DFT results

We ran r2SCAN meta-GGA on Ca₄TaN₄ (calcium tantalum nitride) (P1̄, No. 2) and found that its electrons outside the atoms per formula unit is 0.30.
When PbGa₂O₄ (lead gallium oxide) (Pnma, No. 62) is calculated with DFT (PBEsol), the calculated least direct gap is 2.25 eV.
We ran r2SCAN + spin-orbit coupling on AgCd₂InS₄ (silver cadmium indium sulfide) (I4̄2m, No. 121) (remark: The undoped crystal's own electrons and holes change the coefficient by 10 μV/K or more up to 10¹⁸ per cm³ at 900 K, and the second set's often at heavier doping and lower temperature too. Those values hang on the gap, and on giving electrons and holes the same relaxation time. r2SCAN usually makes a gap too narrow. HSE06 gives these bands a gap of 1.77 eV) and found that its undoped Seebeck coefficient (a, 600 K) is -715 μV/K, its undoped Seebeck coefficient (a, 900 K) is -476 μV/K, its undoped Seebeck coefficient (c, 600 K) is -706 μV/K and its undoped Seebeck coefficient (c, 900 K) is -480 μV/K.
When NiN2O2F4 (Pnnm) is calculated with HSE06 hybrid DFT, the calculated band gap is 2.53 eV.
We ran HSE06 hybrid DFT on TlRhF5 (C2/c) and found that its sizes of the largest moments within atomic spheres (Rh) is 0.58 μB.
When Rb₂CoF₄ (rubidium cobalt fluoride) (I4/mmm, No. 139) (at 300 K) is calculated with r2SCAN+U, the cubic forces at classical thermal displacements percent of harmonic is 26, the four phonon percent of heat carrying phonons scattering is 11 and the tunnelling percent of conductivity is 9.
When LuRuIn₅ intermetallic (P4/mmm, No. 123) (on the lattice of LaRuIn5) is calculated with r2SCAN meta-GGA, the density of states within about 0.2 eV of the Fermi level is 0.413 states/eV per atom.
We ran r2SCAN meta-GGA on Ho₃NiGe₂ (holmium nickel germanide) (Pnma, No. 62) and found that its energy of formation is -0.90 eV per atom.
We ran r2SCAN+rVV10 on Rb₃Tl₂Br₉ (rubidium thallium bromide) (P3̄m1, No. 164) and found that its bulk over shear modulus is 2.90, its longitudinal sound speed is 2.44 km/s, its transverse sound speed is 1.18 km/s, its mean sound speed is 1.33 km/s, its Debye temperature is 122 K and its minimum lattice thermal conductivity is 0.25 W/(m K).
When Ag₂VF₈ (silver vanadium fluoride) (C2/m, No. 12) is calculated with r2SCAN+rVV10, the spin polarisation of current is -100 %.
When Cs2TlVI6 (C2/m) is calculated with r2SCAN+U+rVV10, the field gradient Vzz (V) is 7.02 ×10²¹ V/m², the field gradient's asymmetry (V) is 0.00, the quadrupole coupling size (V) is 8.83 MHz and the highest NQR line (V) is 1.89 MHz.
We ran r2SCAN meta-GGA on a neutral Fe vacancy (site 4 of 4) in MgTa3Fe8 (P3m1) (36-atom cell) and found that its density of states within about 0.4 eV of the Fermi level is 0.718 states/eV per atom, its spin polarisation near the Fermi level is 4.29 %, its net spin moment of the cell is 38.7 μB and its largest spin moment on one atom is 2.187 μB.